First-principles data

ordered PdS0.5Se0.5 (space group P-4m2, No. 115) by r²SCAN → unit cell volume (4 atoms) 81.25 Å³
HgIBr (space group Cmc21) by r2SCAN+D4 → unit cell volume (12 atoms) 446.0 Å³
InGaAt6 (space group C2, No. 5) by DFT-LDA → conventional cell volume 625.1 Å³, number of formula units Z 2
In2Ga5P7 (indium gallium phosphide) (space group R3m, No. 160) by GGA-PBE → unit cell volume (hexagonal axes) 941.2 Å³, number of formula units Z 3
La2CoSi (space group R3m) by r²SCAN → unit cell volume (hexagonal axes) 336.3 Å³, number of atoms in the cell 12
Zr2InTe3 (zirconium indium telluride) (space group P-3m1, No. 164) by PET-OMat-S (machine-learned potential) → conventional cell volume (6 atoms) 173.3 Å³, volume per atom 28.88 Å³
Sn5Si3 (tin silicide) (space group P-43m, No. 215) by GFN1-xTB (tight binding) → unit cell volume 231.6 Å³, number of formula units Z 1
PtCuAl2 (space group Cmme) by r²SCAN → volume of the unit cell 219.9 Å³, number of atoms in the cell 16
Zr2WSi2 (zirconium tungsten silicide) (space group P4/mbm, No. 127) by vdW-DF3-opt1 → cell volume (10 atoms) 168.4 Å³
MoTlBr6 (molybdenum thallium bromide) (space group Fm-3m, No. 225) by r²SCAN → unit cell volume (32 atoms) 1518 Å³, volume per atom 47.44 Å³
Zn2OSe (space group I-42d) by r²SCAN → unit cell volume 262.6 Å³, number of atoms in the cell 16
La2PdCu (space group P4/mmm) by r²SCAN → unit cell volume (Z = 1) 97.89 Å³, volume per atom 24.47 Å³
La6Si2C (space group P2_1/c, No. 14) by r²SCAN → cell volume V (18 atoms) 543.4 Å³
IrSb (iridium antimonide) (space group P6_3/mmc, No. 194) by GGA-PBEsol → unit cell volume 77.20 Å³, number of formula units Z 2
YInGa2O6 (yttrium indium gallium oxide) (space group Cm, No. 8) by GGA-PBE → cell volume 255.6 Å³, number of formula units Z 2
InN (space group F-43m) by SevenNet-l3i5+D3(BJ) (machine-learned potential) → cell volume 126.9 Å³, number of atoms in the cell 8
ordered Cd0.2Zn0.8Se0.8Te0.2 (space group Imm2, No. 44) by GGA-PBEsol → unit cell volume 489.6 Å³, number of atoms in the cell 20, volume per atom 24.48 Å³
Ni4Au2CuAgPb8 (space group C2/m, No. 12) by GGA-PBEsol → unit cell volume 664.0 Å³, number of formula units Z 2, volume per atom 20.75 Å³
BaRuAs (barium ruthenium arsenide) (space group P4/nmm, No. 129) by BEEF-vdW → volume of the conventional unit cell 175.8 Å³, number of formula units Z 2
orthorhombic perovskite scandium aluminate by rigid-ion Morse (force field) → cell volume (20 atoms) 189.9 Å³
FeV2Si2 (iron vanadium silicide) (space group P4/mbm, No. 127) by r2SCAN+rVV10 → unit cell volume (Z = 2) 125.8 Å³
ReSi18N30H11 (space group P1, No. 1) by r²SCAN → unit-cell volume (60 atoms) 611.4 Å³
Li2HfF6 (lithium hexafluorohafnate) (space group P-31m, No. 162) by PET-OMAD-S (machine-learned potential) → volume of the unit cell 98.30 Å³, number of formula units Z 1, volume per atom 10.92 Å³
intermetallic Ba4MgSn (space group P4/mmm, No. 123) by SevenNet-0 (machine-learned potential) → volume of the conventional unit cell 295.6 Å³, number of atoms in the cell 6, volume per atom 49.27 Å³
ZnBrCl (space group Cmc2_1, No. 36) by r2SCAN+rVV10 → conventional cell volume (Z = 4) 323.6 Å³
ordered Hf0.5Zr0.5TiVRu (space group P-4m2, No. 115) by GGA-PBEsol (remark: not the ground state) → cell volume (8 atoms) 126.5 Å³, volume per atom 15.81 Å³
LaAlSeS (space group Pm) by PET-OMat-S (machine-learned potential) → cell volume V (Z = 2) 187.7 Å³
ordered Cs0.5Rb0.5HCl2 (space group I422, No. 97) by rSCAN → conventional cell volume 448.6 Å³, number of atoms in the cell 16
CaMn2AsN (space group Cmcm, No. 63) by r²SCAN → conventional cell volume 318.6 Å³, number of formula units Z 4, volume per atom 15.93 Å³
LiTaF6 (lithium hexafluorotantalate) (space group R-3, No. 148) by r²SCAN → cell volume (hexagonal axes) 319.2 Å³, number of atoms in the cell 24
Ba3Os2C4 (barium osmium carbide) (space group Cmmm, No. 65) by r²SCAN → conventional cell volume 430.2 Å³, number of formula units Z 2, volume per atom 23.90 Å³
YbNi2As2 (ytterbium nickel arsenide) (space group P4/nmm, No. 129) by r²SCAN → unit cell volume (Z = 2) 158.5 Å³